crystal	space group	case	method	remark	result
Cu1 In3 P2 Te2	P4̄m2	-	r2SCAN+rVV10	-	Cu phonon band center 130 1/cm; In phonon band center 119 1/cm; P phonon band center 281 1/cm; Te phonon band center 119 1/cm
Ca3 Ce2 N6 Zr1	C2/m	-	DFT-HSE06	-	computed minimum direct band gap 2.21 eV; computed band gap including spin-orbit coupling 2.16 eV
Ag2 Cu1 S4 Sb1 (110)	I4̄2m	top layer Ag₂S₂, then CuSbS₂	DFT-r2SCAN	-	WF 5.8 eV
bismuth tungsten oxide	C2/m	holes	r2SCAN+SOC	-	absolute Seebeck coefficient S(T = 300 K) at doping level N = 1e+18 cm⁻³ 678 μV K⁻¹; absolute Seebeck coefficient S(T = 300 K) at doping level N = 1e+19 cm⁻³ 480 μV K⁻¹; absolute Seebeck coefficient S(T = 300 K) at doping level N = 1e+20 cm⁻³ 282 μV K⁻¹; absolute Seebeck coefficient S(T = 300 K) at doping level N = 1e+21 cm⁻³ 84 μV K⁻¹
I7 Tl3 U1	P1	-	r2SCAN+U	-	number of electrons in occupied 6s states per Tl atom 2.0; band center ε_6s − E_VBM of occupied Tl states -3.98 eV; number of electrons in occupied 6p states per Tl atom 0.9; number of electrons in occupied 6d states per U atom 2.3; number of electrons in occupied 5f states per U atom 2.8; band center ε_5f − E_VBM of occupied U states -1.01 eV
C₁₁H₁₅NO₅	P1̄	-	DFT-HSE06	-	computed bandgap 3.4 eV
Ba5Sr4In4	Cm	-	DFT-r2SCAN	-	NN Sr–In separation 3.37 Å; NN Ba–In separation 3.57 Å
As1 Co1 O6 Ru1	P3̄1c	-	r2SCAN+U	-	unsigned quadrupole coupling constant (QCC) of Ru 38.3 MHz; highest nuclear quadrupole resonance frequency of ruthenium 11.5 MHz; V_zz at the As nucleus 1.88 ×10²¹ V/m²; arsenic electric field gradient (EFG) asymmetry parameter 0.59; unsigned quadrupole coupling constant (QCC) of As 14.1 MHz; highest nuclear quadrupole resonance frequency of arsenic 7.46 MHz
As1 Te1 Y1	Pnma	-	r2SCAN+rVV10	-	one-dimensional rms displacement of Y atoms at 0 K 0.039 Å; one-dimensional rms displacement of As atoms at 0 K 0.041 Å; one-dimensional rms displacement of Te atoms at 0 K 0.036 Å
Ag2 S2 Sn1 Te1 (010)	Cmc2₁	top layer 2 Ag, then 2 S, from the bulk band edges	r2SCAN+rVV10	-	surface EA 5.0 eV
KTaO₃/LaAlₓY₁₋ₓO₃ (x = 0.5) heterojunction (substrate: SrSnO₃(001))	-	-	a dielectric-dependent hybrid+SOC	this method failed a lab check: barrier for electrons	conduction band offset E_c(second layer) − E_c(first layer) 2.964 eV
LiLa2V3O6(CO3)2	P-1	-	DFT-HSE06	-	computed minimum direct band gap 2.16 eV